compound; symmetry; system; functional; result; experiment
S2Se2SnZr; #6; under an applied pressure of 6 GPa; HSE06+D3(BJ); density of states within about 0.2 eV of the Fermi energy 0.025 states/eV per atom; -
PdTa5; #65; -; r2SCAN-L; density of states within about 0.2 eV of the Fermi energy 0.883 states/eV per atom; -
InPd2Zr; #225; -; r2SCAN; "density of states within about 0.2 eV of the Fermi energy 0.638 states/eV per atom; mean carrier speed at the Fermi energy 4.343 10⁵ m/s; Hill shear modulus 37.91 GPa; Young's modulus (Voigt–Reuss–Hill average) 105.0 GPa; elastic constant C11 176.3 GPa; elastic constant C12 140.8 GPa"; -
Heusler Co2MnSi; #225; -; PBEsol; "density of states within about 0.2 eV of the Fermi energy 0.302 states/eV per atom; mean carrier speed at the Fermi energy 5.132 10⁵ m/s; spin polarization ratio near the Fermi energy 97.57 %; maximum atom-resolved spin moment 2.932 Bohr magnetons"; ordered moment 3.6 μB (L21, for Mn)